Simulation summary

HSE06 run on MgCdTe₂ [I-42d] finished: cell volume V = 552.4 Å³, number of formula units Z = 4, volume per atom = 34.52 Å³
PET-OMAD-S (machine-learned potential) run on AgCu₃Ru₂S₆ [C2/m] finished: cell volume V = 445.6 Å³, number of formula units Z = 2
PET-OMAD-S (machine-learned potential) run on CaRh₃GaGe [P-6m2] finished: cell volume V (6 atoms) = 100.6 Å³
PET-OMAD-S (machine-learned potential) run on α-lanthanum (remark: doubtful: it relaxed to a cell whose proportions differ from the given one's by over 8%) finished: cell volume V = 135.1 Å³, number of atoms in the cell = 4, volume per atom = 33.79 Å³
PBEsol+D3(BJ) run on silver aluminum selenide [P-4m2] finished: cell volume V = 93.49 Å³, number of formula units Z = 1
r2SCAN run on Ti2Nb7S14 [Cmcm] finished: cell volume V = 1685 Å³, number of formula units Z = 4
rVV10 run on tetragonal CsAuCl₃ perovskite finished: cell volume V = 598.8 Å³, number of atoms in the cell = 20
r2SCAN run on Cd₅HgS₃Te₃ [Cm] finished: cell volume V (Z = 2) = 724.0 Å³